Calculated properties

crystal	space group	functional	unit cell volume [Å³]	number of atoms in the cell
MgGeSb2	I-42d	r2SCAN+D3(BJ)-ATM	496.1	16